When Sc3AlGeO8 in Cm is calculated with DFT-PBEsol, the electron band mass is 0.71 mₑ.
When BaCuCrS3 in P21/m is calculated with DFT-r2SCAN, the electron band mass is 1.70 mₑ.
When Mn3B in I-4 is calculated with DFT-r2SCAN, the C16 is 23.4 GPa.
We ran r2SCAN+rVV10 on BaCaCuGa in R3m and found that its formation energy from the elements is -0.25 eV/atom.
We ran DFT-r2SCAN on ZnAl2 in P-3m1 and found that its reflectivity (450 nm) is 87 %, its reflectivity (550 nm) is 85 %, its reflectivity (633 nm) is 86 % and its reflectivity (650 nm) is 86 %.
When Fe3(BO3)2 in Pnnm (at 300 K) is calculated with r2SCAN+U, the frequency below which phonons contribute 50% of κ_L is 76 cm-1 and the frequency below which phonons contribute 90% of κ_L is 214 cm-1.
When n-type conduction in YCuOSe in P4/nmm is calculated with r2SCAN + spin-orbit coupling, the (S²σ/τ)_max at T = 300 K subject to abs(S) ≥ 100 μV/K is 2.2 ×10¹⁰ W/(m K² s) and the (S²σ/τ)_max at T = 600 K subject to abs(S) ≥ 100 μV/K is 6.0 ×10¹⁰ W/(m K² s).
When BaCu2As2 in I4/mmm is calculated with DFT-r2SCAN, the volume is 20.8 Å3/atom.
We ran DFT-r2SCAN on Ca2RhSnGe in C2/m and found that its plasma frequency is 3.14 eV, its RMS Fermi velocity is 4.07 ×10⁵ m/s, its resistivity–mean free path product (ρλ) is 22.1 ×10⁻¹⁶ Ω m², its minimum plasma frequency is 2.35 eV, its maximum plasma frequency is 3.95 eV and its resistivity × MFP along the best axis is 14.8 ×10⁻¹⁶ Ω m².
We ran DFT-r2SCAN on Cu3AsSe2S2 in Fmm2 (remark: without LO-TO splitting) and found that its ω_max(Γ) is 313 cm-1.
When Rb2HfO3 in Cmcm is calculated with HSE06+D3, the total magnetic moment per atom is 0.00 μB/atom.
When AsTeS2 in P1 is calculated with DFT-r2SCAN (remark: signs depend on the cell's orientation), the nonlinear optical coefficient d14 is -9.07 pm/V, the nonlinear optical coefficient d12 is -6.75 pm/V, the nonlinear optical coefficient d16 is -2.95 pm/V and the nonlinear optical coefficient d31 is 1.16 pm/V.
We ran PET-OMat-S (machine-learned potential) on Co15AgSn4 in P4/mmm (remark: without LO-TO splitting) and found that its ω_max(Γ) is 243 cm-1.
We ran DFT-r2SCAN on ScPt2In7 in I4/mmm and found that its perceptual lightness L* is 83, its colour parameter a* is -1, its yellowness (b*) is -2 and its chroma C* is 2.
We ran PET-OMat-S (machine-learned potential) on Ta2Ga in I4/mmm (on the lattice of Ta2Cd) and found that its compression modulus is 107 GPa.
We ran DFT-r2SCAN on Ba2AuZn in P4/mmm and found that its Im ε_inter at ħω = 0.5 eV is 41, its Im ε_inter at ħω = 0.75 eV is 16, its Im ε_inter at ħω = 1 eV is 14, its Im ε_inter at ħω = 1.25 eV is 15, its Im ε_inter at ħω = 1.5 eV is 12 and its Im ε_inter at ħω = 2 eV is 6.2.
When Al0.6875Ga0.3125As0.875P0.125/AlAs0.6875P0.3125 on AlAs0.6875P0.3125(001) is calculated with HSE06 + spin-orbit coupling, the conduction band offset (AlAs0.6875P0.3125 relative to Al0.6875Ga0.3125As0.875P0.125) is -0.206 eV, the valence band offset (Al0.6875Ga0.3125As0.875P0.125 relative to AlAs0.6875P0.3125) is 0.292 eV, the calculated bandgap of Al0.6875Ga0.3125As0.875P0.125 is 1.92 eV and the calculated bandgap of AlAs0.6875P0.3125 is 2.01 eV.
We ran vdW-DF-C09 on Ag2Au2GeSb3 in P4/mmm (remark: doubtful: it includes the strain energy of another functional's geometry) and found that its mixing energy relative to Au4GeSb3 and Ag4GeSb3 in the Pm-3m structure is 1.402 meV per atom.
When In2Al2GaP4As in Imm2 is calculated with DFT-HSE06, the calculated smallest valence-to-conduction band gap at the same k-point is 2.004 eV.
We ran a learned potential, harmonic, on a structure that the potential relaxed and DFT didn't on Tb2Ge2O7 (terbium pyrogermanate) in Fd-3m (element: Ge) and found that its lowest Γ-point optical phonon frequency from a machine-learned potential (negative if imaginary) is 69 cm-1, its ML-potential frequency of the top Gamma-point phonon excluding the LO shift is 763 cm-1, its MLIP-predicted frequency of the softest cell-doubling mode (negative for an unstable mode) is 71 cm-1, its largest imaginary phonon frequency from a machine-learning potential (given as negative, 0 if none) is 0 cm-1, its highest phonon wavenumber calculated with a machine-learning force field is 785 cm-1 and its MLIP-predicted mean phonon wavenumber is 382 cm-1.
We ran DFT-r2SCAN on SrAgInSn2 in I-4m2 and found that its density of states at the Fermi level with spin-orbit coupling is 0.27 per eV per atom.
When orthorhombic YF3(101) with a rhombohedral KErS2(0001) overlayer is calculated with r2SCAN+rVV10 with HSE06 band edges (remark: 4f levels left out), the valence band offset (KErS2 relative to YF3) is 7.90 eV and the conduction band offset (KErS2 relative to YF3) is 0.786 eV.
We ran DFT-r2SCAN on PrY3S6 in P21/m (at 600 K) and found that its median heat-carrier MFP is 16 nm, its median v_g of heat-carrying phonons is 2.6 km s⁻¹ and its median relaxation time of heat-carrying phonons is 6.3 ps.
We ran r2SCAN+rVV10 on beta-As2Te3 in R-3m and found that its E_exf per unit area is 22.4 meV/Å^2 and its E_exf (no vdW term) is 6.54 meV/Å^2.
We ran DFT-r2SCAN on Sr2AgIn in P21/m and found that its Im ε_inter at ħω = 0.5 eV is 61, its Im ε_inter at ħω = 0.75 eV is 48, its Im ε_inter at ħω = 1 eV is 29, its Im ε_inter at ħω = 1.25 eV is 18, its Im ε_inter at ħω = 1.5 eV is 15 and its Im ε_inter at ħω = 2 eV is 9.5.
We ran DFT-r2SCAN on a disordered solid solution of Hf0.75Ti0.25Si in Pnma and found that its mixing energy per atom (ΔE_mix) is 15.6 meV per atom, its regular-solution coefficient of the mixing energy is 0.167 eV per shared site, its mass density is 8.79 g/cm³ and its deviation from Vegard's law, (V − V_Vegard)/V_Vegard is 0.5 %.
When Pm-3m ThRh3(100) on P42/nmc ZrO2(001) is calculated with r2SCAN+rVV10 with HSE06 band edges (remark: this method failed a lab check: a barrier's change between two metals on one substrate), the E_c − E_F at the interface is 1.63 eV and the E_F − E_v at the interface is 4.06 eV.
We ran PET-MAD-S 1.6 (machine-learned potential) on RbNaZn2P2 in P4mm (remark: without LO-TO splitting) and found that its ω_max(Γ) is 298 cm-1.
We ran r2SCAN with HSE06's shift on a-Sb47Te53 (remark: a learned potential made the glass) and found that its refractive index n at λ = 1550 nm is 5.227.
When beta-aluminium titanate in Cmcm (-2.4% biaxial strain in the (001) plane) is calculated with DFT-r2SCAN, the calculated E_gap is 3.56 eV.
We ran DFT-r2SCAN on the AlRhO3(0001) surface in R3c (remark: may be polar) and found that its specific surface energy is 1.86 J/m2.
We ran DFT-HSE06 on (NH4)2HPO3·H2O in P21/c and found that its calculated lowest direct bandgap is 7.29 eV and its calculated SOC-corrected band gap is 7.27 eV.